First-principles data

formula, space group, theory, result
VNi4Ru, Cmcm, DFT (r2SCAN), magnitude of the Ru quadrupole coupling constant 42.5 MHz; highest NQR transition frequency for Ru 12.7 MHz
CsBa2Al2F11, I4/mmm, DFT (r2SCAN), magnitude of the Ba quadrupole coupling constant 4.61 MHz; highest NQR transition frequency for Ba 2.30 MHz; V_zz(Al) 0.89 ×10²¹ V/m²; (V_xx − V_yy)/V_zz at the Al site 0.00; magnitude of the Al quadrupole coupling constant 3.15 MHz; highest NQR transition frequency for Al 0.946 MHz
Sr2CaCu4O8, Cmmm, DFT (r2SCAN), magnitude of the Ca quadrupole coupling constant 2.09 MHz; highest NQR transition frequency for Ca 0.447 MHz
ordered Mg0.5Zn1.5Cu, Cmcm, DFT (r2SCAN), magnitude of the Cu quadrupole coupling constant 17.7 MHz; highest NQR transition frequency for Cu 8.92 MHz
Mg2GaGe, P2_1/m, DFT (r2SCAN), magnitude of the Ge quadrupole coupling constant 10.0 MHz; highest NQR transition frequency for Ge 1.53 MHz
LiCoC4O4, P-43m, DFT (r2SCAN), magnitude of the O quadrupole coupling constant 1.08 MHz; highest NQR transition frequency for O 0.324 MHz
Ni2IrPd, R-3m, DFT (r2SCAN), magnitude of the Pd quadrupole coupling constant 72.9 MHz; highest NQR transition frequency for Pd 21.9 MHz
La2Ru2Ir3B4, Fmmm, DFT (r2SCAN), magnitude of the Ru quadrupole coupling constant 79.7 MHz; highest NQR transition frequency for Ru 23.5 MHz; V_zz(B) 0.74 ×10²¹ V/m²; (V_xx − V_yy)/V_zz at the B site 0.59; magnitude of the B quadrupole coupling constant 0.730 MHz; highest NQR transition frequency for B 0.385 MHz